trigonal Ga2Co2YLa (P-3m1, no. 164) | r2SCAN meta-GGA | magnetic moment: 0.00 μB per formula unit
rhombohedral Ir3NpCa2 (R-3m, no. 166) | r2SCAN meta-GGA | magnetic moment: 2.9 μB/formula unit
trigonal Zr2Sc2LuCsN6 (P-3m1, no. 164) | r2SCAN meta-GGA | net magnetic moment: 0.00 μB/formula unit
CsFe2P2 (I4/mmm) | r2SCAN meta-GGA | total spin moment: 0.00 μB/formula unit
orthorhombic PtPdEuCaGe6 (Amm2, no. 38) | HSEsol (remark: another spin order may be lower) | total magnetic moment: 6.94 μB per formula unit
monoclinic VTiO3 (P2_1/m, no. 11) | DFT (PBEsol) | total spin moment: 0.3 μB per formula unit
Hf2Mo2N (P4/mmm) | r2SCAN meta-GGA | total magnetic moment per formula unit: 0.00 μB
Pr3Rh2Sn2 (Pbcm) | r2SCAN meta-GGA (remark: 4f moments left out) | net magnetic moment: 0.00 μB per formula unit
cubic Zn2Ge3O8 (P4_332, no. 212) | HSE06 hybrid DFT | net moment per formula unit: 0.00 μB
α-MnAs | r²SCAN+D4 | total spin moment: 3.6 μB/formula unit
triclinic Nb2Li6O7 (P-1, no. 2) | r2SCAN meta-GGA | total magnetic moment: 0.00 μB/formula unit
monoclinic CrCoCu2O4 (C2/m, no. 12) | PBEsol+U (remark: doubtful: the run may have ended in a false, metastable or unconverged electronic or spin state; another spin order may be lower) | M_tot: 2.0 μB per formula unit
CdZn4 (P-3m1) | r2SCAN meta-GGA | magnetic moment per formula unit: 0.00 μB
Pb2Cu3O2(NO3)2(SeO3)2 (Cmc21) | r²SCAN+U+rVV10 | net magnetic moment: 3.00 μB per formula unit
tetragonal Cd4TeSe3 (I-42m, no. 121) | r²SCAN+rVV10 | total magnetic moment: 0.00 μB per formula unit
rhombohedral TiKO2 (R-3m, no. 166) | r2SCAN meta-GGA (remark: the magnetic order is undecided) | total spin moment: 0.00 μB per formula unit
hexagonal Y10Ge3Te3 (P-62m, no. 189) | r2SCAN meta-GGA | net moment: 3.06 μB/formula unit
PdMnO3 (Pmma) | r2SCAN meta-GGA | net magnetic moment per f.u.: 0.00 μ_B
Sr3Si2As4 (C2/c) | r²SCAN+rVV10 | magnetic moment: 0.00 μB per formula unit
Sc2SiSe (Cmcm) | r2SCAN meta-GGA | net magnetic moment per f.u.: 0.00 μ_B
VTcSi4 (Cmmm) | r2SCAN meta-GGA | total magnetic moment: 0.00 μB per formula unit
Fe10V9O30 (P1) | r²SCAN+U | net moment: 35.00 μB/formula unit
monoclinic Sc7C5 (C2/m, no. 12) | r2SCAN meta-GGA | total magnetic moment: 0.00 μB per formula unit
AgFeMnO4 (Imma) | r2SCAN meta-GGA (remark: not the ground state) | total magnetic moment: 8.01 μB per formula unit
orthorhombic MnGeO2 (Cmc2_1, no. 36) | r²SCAN+rVV10 | total spin moment: 0.00 μB/formula unit
monoclinic Cr3TlSe5 (C2/m, no. 12) | r2SCAN meta-GGA | net magnetic moment per f.u.: 3.00 μ_B
monoclinic Hf4Sc3N8 (C2/m, no. 12) | r2SCAN meta-GGA | magnetic moment: 0.00 μB/formula unit
tetragonal FeCaSrGeO6 (P4/nmm, no. 129) | HSE06 hybrid DFT (remark: another spin order may be lower) | total magnetic moment per formula unit: 4.0 μB
hexagonal VZr2C (P6_3/mmc, no. 194) | HISS (remark: another spin order may be lower) | total spin moment: 1.36 μB/formula unit
trigonal Ga2Mn4GeC (P-3m1, no. 164) | rMS-RPBEl (remark: another spin order may be lower) | magnetic moment per formula unit: 11.30 μB
trigonal Tl2BaH2 (P-3m1, no. 164) | r2SCAN meta-GGA | total magnetic moment: 0.00 μB per formula unit
orthorhombic NbGdO4 (Cmmm, no. 65) | DFT (PBE) (remark: another spin order may be lower) | M_tot: 7.00 μB per formula unit